First-principles data

- gold tantalum chloride (AuTaCl6) (R-3): DFT (r2SCAN) average volume per atom 24.6 Å³/atom
- intermetallic YMgNiZn (F-43m): DFT (r2SCAN) imaginary part of the interband dielectric function at 0.5 eV 123, imaginary part of the interband dielectric function at 0.75 eV 47, imaginary part of the interband dielectric function at 1 eV 21, imaginary part of the interband dielectric function at 1.25 eV 14, imaginary part of the interband dielectric function at 1.5 eV 14, imaginary part of the interband dielectric function at 2 eV 9.4